Computed values

According to r2SCAN+rVV10, BaZnOTe in P63mc (remark: without LO-TO splitting) has a highest zone-center phonon of 578 cm⁻¹.

According to r2SCAN+rVV10, tetragonal K3Sn2Br7 in I4/mmm has a field gradient Vzz (Sn) of -2.02 ×10²¹ V/m² and a field gradient's asymmetry (Sn) of 0.00.

According to r2SCAN, tetragonal SrCu2BS4 in I-42m has a magnetic moment of 0.1 μB per atom.

At the r2SCAN+rVV10 level, ZrP2S8 in P-4n2 shows an energy above hull of 3 meV/atom, a cohesive energy of 4.10 eV/atom and a density of 2.45 g/cm³.

According to r2SCAN, orthorhombic W2O3(PO4)2 in Pnma has a mean phonon frequency (W) of 197 cm-1, a mean phonon frequency (P) of 651 cm-1 and a mean phonon frequency (O) of 516 cm-1.

At the r2SCAN+U level, rhombohedral Zn2FeV3O8 in R-3m shows an electron mass (in the ab plane) of 7.0 m_e and an electron mass (along c) of 5.6 m_e.

According to r2SCAN, cubic CdSe in Fm-3m (+1.2% equibiaxial strain in (110)) has a lowest optical phonon at the zone centre (negative if imaginary) of 70.47 cm⁻¹.

At the r2SCAN+U level, trigonal AcRhPuO6 in P312 shows a magnetic moment of 0.2 μB per atom.

According to r2SCAN, NaSnSb2 in I-42d has a magnetic moment of 0.0 μB per atom.

According to r2SCAN+U, orthorhombic NiPtO4 in Cmmm has an elastic constant (C11) of 445 GPa, an elastic constant (C12) of 46.8 GPa, an elastic constant (C13) of 103 GPa, an elastic constant (C22) of 248 GPa, an elastic constant (C23) of 138 GPa and an elastic constant (C33) of 446 GPa.

According to r2SCAN with HSE06 band edges, a Be antisite on the Si site in monoclinic Na2BeSiO4 in P21/c (remark: further charges may be stable) has a transition level above valence band (0/-1) of 1.97 eV, a transition level below conduction band (0/-1) of 4.56 eV, a transition level above valence band (-1/-2) of 3.30 eV and a transition level below conduction band (-1/-2) of 3.23 eV.

At the r2SCAN level, orthorhombic LiH2AsO4 in Pna21 shows a r2SCAN gap without the coupling of 5.02 eV.

At the PBEsol level, In3NAsSb in P3m1 (-0.5% uniaxial strain along [1-100]) shows a volume of 25 Å³ per atom.

According to SCAN, orthorhombic TaW4Nb in Cmm2 (remark: doubtful: it includes the strain energy of another functional's geometry) has a formation energy of 0.0 eV per atom.

According to r2SCAN, monoclinic ZnGaSiN3 in Cc has an onset of strong absorption (10 per μm) of 4.935 eV, a reflectance at 589 nm of 15.00 %, a refractive index at 589 nm of 2.264, an extinction coefficient at 589 nm of 0.000, a refractive index at 193 nm of 2.781 and an extinction coefficient at 193 nm of 0.964.

At the r2SCAN+U level, tetragonal CoGaRhO4 in P4122 shows a magnetic moment of 0.0 μB per atom.

According to PBEsol, WO3 in Pbcn (+2.4% uniaxial strain along [001]) (remark: doubtful) has an electron effective mass of 0.37 electron masses. As measured, unstrained WO3 (P21/c) has an electron mass of 0.9 m_e (298 K, approximate value).

At the r2SCAN+U level, trigonal Cs3SrNi2F9 in P-3m1 shows a hole mass (in the ab plane) of 22 m_e.

According to r2SCAN+U, maricite-type NaFePO4 has a nearest neighbours (P–O) of 1.54 Å, a nearest neighbours (Fe–O) of 2.02 Å and a nearest neighbours (Na–O) of 2.27 Å.

At the DD-RSH-CAM level, N on O's site in BaDy2PdO5 in P4/mbm (site 8k at 0.36 0.86 0.26) (remark: 4f levels left out) shows a transition level above valence band (+1/0) of 1.49 eV, a transition level below conduction band (+1/0) of 3.64 eV, a transition level above valence band (0/-1) of 2.31 eV and a transition level below conduction band (0/-1) of 2.82 eV.

According to r2SCAN, orthorhombic Sc2CuAl3 in Pmm2 has a formation energy of -0.5 eV per atom.

At the r2SCAN level, hexagonal Sr2ZnGe2Si in P63/mmc shows a permittivity at 633 nm (ε1) of 14 and a permittivity at 633 nm (ε2) of 23.

According to HSE06, rhombohedral Mo3N2 (10-11) in R-3m (7.3 Å thick layer) has a calculated band gap of 0.0 eV.

At the r2SCAN level, monoclinic YRuSi2 in P21/m shows a mean Bader basin volume (Y) of 15.6 Å³, a mean Bader basin volume (Ru) of 20.8 Å³ and a mean Bader basin volume (Si) of 17.1 Å³.